Calculations on BeSiBN3 [Cc] with r2SCAN yield a unit-cell volume of 179.3 Å³ and a number of formula units Z of 4.
Calculations on ScTi4N5 [C2/m] with r2SCAN yield a unit-cell volume (Z = 2) of 196.0 Å³.
Calculations on NbCrMo [P3m1] with MACE-MPA-0 (machine-learned potential) yield a unit-cell volume of 45.42 Å³ and a number of atoms in the cell of 3.
Calculations on SrCaMg4As2P2 [Cmmm] with PBEsol yield a unit-cell volume of 447.5 Å³ and a number of formula units Z of 2.